Ir$_2$AlSi in No. 225
functional: r²SCAN
remark: without LO-TO splitting
highest optical phonon frequency at Γ: 330 cm-1

Pm-3m LaZn(110) on Pm-3m TbHg(110)
functional: r2SCAN+rVV10
work of separation: 2.14 J/m²
shortest distance across the interface: 3.14 angstrom
work function difference (LaZn minus TbHg): -0.504 eV

TlThBr$_5$ in No. 71
functional: r2SCAN+rVV10
energy spacing of the two uppermost valence bands: 0.26 eV

SO$_2$ in No. 19
functional: vdW-DF-C09
theoretical direct gap E$_g$,dir: 2.424 eV

MgSiAsP in No. 9, As-on-P antisite (As$_{P}$), in the growth that favours it most
functional: r2SCAN with HSE06 band edges
energy of formation for net charge 0 with the electron chemical potential at the VBM: 0.02 eV

Ga$_4$TiO$_8$ in No. 12
functional: r2SCAN+rVV10
formation energy from the elements: -2.42 eV per atom

YAmN$_2$ in No. 166
functional: r²SCAN
reflectivity (450 nm): 33 %
reflectivity (550 nm): 26 %
reflectivity (633 nm): 25 %
reflectivity (650 nm): 25 %

GeTa$_2$O$_6$ in No. 9, native Ta interstitial (Ta$_{i}$)
functional: DD-RSH-CAM
remark: further charges may be stable
trap level E$_t$ − E$_v$ (5+/3+): 2.37 eV
trap depth E$_c$ − E$_t$ (5+/3+): 1.48 eV
trap level E$_t$ − E$_v$ (3+/2+): 2.65 eV
trap depth E$_c$ − E$_t$ (3+/2+): 1.20 eV
trap level E$_t$ − E$_v$ (2+/+): 3.10 eV
trap depth E$_c$ − E$_t$ (2+/+): 0.75 eV

bixbyite Sc$_2$O$_3$, migration of the Cu interstitial, charge state +1
functional: RPA+ on HSE06's orbitals
remark: this method missed its lab check
3D migration barrier: 0.18 eV

Cd$_4$ScAlO$_7$ in No. 194, on the lattice of Zn4ScAlO7
functional: PBEsol
hole effective mass m$_h$* harmonically averaged over directions: 0.941 m0

La$_6$Rh$_3$Pd in No. 11
functional: r²SCAN
intraband plasma frequency: 1.88 eV
v$_F$,rms: 2.24 ×10⁵ m/s
ρλ: 33.8 ×10⁻¹⁶ Ω m²
minimum plasma energy ħω_p: 1.78 eV
maximum plasma frequency: 2.03 eV
ρλ product along the best axis: 30.3 ×10⁻¹⁶ Ω m²

FeSnPb$_2$O$_6$ in No. 148, R-3 order with 0% unlike pairs
functional: HSE06
largest local spin magnetic moment μ$_{spin}$: 3.743 μB

calcite-type ScBO$_3$, N at the O position (N$_{O}$), in the growth that favours it most
functional: r2SCAN with HSE06 band edges
remark: further charges may be stable
defect formation energy at mid-gap: 2.44 eV

V$_3$Cu in No. 65, at 20 GPa
functional: PBEsol
volume: 11.4 A^3/atom

Cr(BF4)2 in C2/c, (110) surface, ending in F over 3 F
functional: r2SCAN+U
E$_{SS}$ − E$_V$ (filled surface states): 0.54 eV
mean in-plane tensile surface stress: -0.1 N/m

Sr$_6$Ge$_2$NS in No. 14
functional: HSE06
largest unsigned sphere-projected magnetic moment among germanium sites: 0.26 μB